Calculated properties

We ran LDA on Cu2GaBSe4 (I-4) and found that its formation energy per atom is -0.3 eV/atom.
When Ni3AgSn2Bi (Cm) is calculated with PBEsol, the formation energy per atom is -0.1 eV/atom.
When LiAl(CO3)2·10H2O (P-1) is calculated with r²SCAN+rVV10, the formation energy per atom is -1.3 eV/atom.
When SrAu2Al (Pnma) is calculated with r2SCAN, the formation energy per atom is -0.7 eV/atom.
We ran r²SCAN-L on MoWSiGe3 (Amm2) (1 + 1 superlattice) and found that its formation energy per atom is 0.0 eV/atom.
We ran rev-vdW-DF2 on TaNb2Te5 (C2/m) and found that its formation energy per atom is -0.4 eV/atom.
When AuRhSe2 (P6_3/mmc) is calculated with LDA, the formation energy per atom is -0.2 eV/atom.
We ran r2SCAN on Sr2Mn2AsP2H (Cmcm) and found that its formation energy per atom is -0.9 eV/atom.
When K4CuBr5 (R3m) is calculated with PET-MAD-S 1.6 (machine-learned potential), the formation energy per atom is -1.6 eV/atom.
When WIr2 (Cmcm) is calculated with r2SCAN, the formation energy per atom is -0.3 eV/atom.
We ran PBEsol on InGaTe5 (I-4) and found that its formation energy per atom is -0.2 eV/atom.
We ran r²SCAN+D3(BJ) on Cu2InBTe4 (I-4) (remark: doubtful: it includes the strain energy of another functional's geometry) and found that its formation energy per atom is -0.1 eV/atom.